First-principles data

r2SCAN with HSE06 band edges run on alpha-ZnP2O6, Li(Zn), at the defect's most favorable μ limit (remark: further charges may be stable) finished: E_f(q = 0, EF = E_VBM) = 1.38 eV, E_f(q = -1, EF = E_VBM) = 3.07 eV
r2SCAN with HSE06 band edges run on SrSeO3 (space group P21/m, monoclinic), O(i), at the defect's most favorable μ limit finished: E_f(q = +1, EF = E_VBM) = 1.90 eV, E_f(q = 0, EF = E_VBM) = 2.62 eV, E_f(q = -1, EF = E_VBM) = 4.62 eV, E_f(q = -2, EF = E_VBM) = 8.05 eV
r2SCAN with HSE06 band edges run on CdP2 (space group I4122, tetragonal), As(P), at the defect's most favorable μ limit finished: E_f(q = 0, EF = E_VBM) = 0.11 eV
r2SCAN with HSE06 band edges run on ZrAuIn (space group F-43m, cubic), Sn(In), at the defect's most favorable μ limit (remark: Its formation energy is below zero at every Fermi level, so either the crystal takes up this defect in bulk, or a competing phase that would limit it isn't listed) finished: E_f(q = +1, EF = E_VBM) = -0.79 eV, E_f(q = 0, EF = E_VBM) = -0.12 eV
r2SCAN+rVV10 with HSE06 band edges run on BaAgAs (space group P63/mmc), Ag vacancy, in the growth that favours it most finished: E_f(q = 0, EF = E_VBM) = 0.12 eV, E_f(q = -1, EF = E_VBM) = 0.13 eV
r2SCAN with HSE06 band edges run on CaSnO3 (space group Pnma, orthorhombic), O(i), at the defect's most favorable μ limit finished: E_f(q = +1, EF = E_VBM) = 1.98 eV, E_f(q = 0, EF = E_VBM) = 3.17 eV, E_f(q = -1, EF = E_VBM) = 6.67 eV, E_f(q = -2, EF = E_VBM) = 9.84 eV
r2SCAN+rVV10 with HSE06 band edges run on K2Mg2AsP (space group P4mm), As on P's site, in the growth that favours it most finished: E_f(q = 0, EF = E_VBM) = -0.03 eV
r2SCAN with HSE06 band edges run on La2MoO6 (space group I41/acd), interstitial Mo, in the growth that favours it most finished: E_f(q = -1, EF = E_VBM) = 6.67 eV
r2SCAN with HSE06 band edges run on Nb2Ir2GaSb (space group I-42d, tetragonal), O(Sb), at the defect's most favorable μ limit (remark: further charges may be stable) finished: E_f(q = -1, EF = E_VBM) = 5.95 eV
r2SCAN with HSE06 band edges run on OsGa3 (space group P42/mnm, tetragonal), Ge(Ga), 8j position, fractional coordinates 0.35, 0.35, 0.27, at the defect's most favourable allowed chemical potentials finished: E_f(q = +1, EF = E_VBM) = -0.52 eV, E_f(q = 0, EF = E_VBM) = 0.62 eV
r2SCAN+rVV10 with HSE06 band edges run on ordered MgTe0.25Se0.75 (space group R3m, rhombohedral), N(Te), at the defect's most favorable μ limit (remark: further charges may be stable) finished: E_f(q = +1, EF = E_VBM) = 2.26 eV, E_f(q = 0, EF = E_VBM) = 1.64 eV, E_f(q = -1, EF = E_VBM) = 2.03 eV
r2SCAN+rVV10 with HSE06 band edges run on orthorhombic Bi2Se3, Nd(Bi), 4c site at fractional coordinates (0.01, 0.25, 0.17), growth optimized for forming this defect finished: E_f(q = +2, EF = E_VBM) = -0.65 eV, E_f(q = +1, EF = E_VBM) = 0.25 eV, E_f(q = 0, EF = E_VBM) = 0.20 eV, E_f(q = -2, EF = E_VBM) = 3.58 eV
r2SCAN+rVV10 with HSE06 band edges run on BaCu2GeSe4 (space group P3121, trigonal), N(Se), 6c site at fractional coordinates (0.11, 0.77, 0.5), growth optimized for forming this defect finished: E_f(q = 0, EF = E_VBM) = 2.79 eV, E_f(q = -1, EF = E_VBM) = 3.31 eV
r2SCAN+rVV10 with HSE06 band edges run on CdSbP (space group C2), interstitial H, in the growth that favours it most finished: E_f(q = +1, EF = E_VBM) = 0.60 eV, E_f(q = 0, EF = E_VBM) = 1.31 eV, E_f(q = -1, EF = E_VBM) = 2.44 eV
r2SCAN+rVV10 with HSE06 band edges run on ordered Sr0.5Ca0.5Se (space group P4/nmm, tetragonal), Li(Ca), at the defect's most favorable μ limit (remark: further charges may be stable) finished: E_f(q = +2, EF = E_VBM) = 1.46 eV, E_f(q = +1, EF = E_VBM) = 1.40 eV, E_f(q = 0, EF = E_VBM) = 1.17 eV, E_f(q = -1, EF = E_VBM) = 1.65 eV
r2SCAN+rVV10 with HSE06 band edges run on In2MoO4(TeO3)2 (space group P21/c), Mg on In's site, site 4e at 0.18 0.74 0.13, in the growth that favours it most finished: E_f(q = -1, EF = E_VBM) = 2.40 eV